First-principles data

r2SCAN meta-GGA gives ScNi2B2 (C2/c) a calculated bandgap energy of 0.00 eV.
WC gives HfTiRuN₃ (I4mm) (at the lattice parameters of HfTiNbN₃) a calculated bandgap energy of 0.00 eV.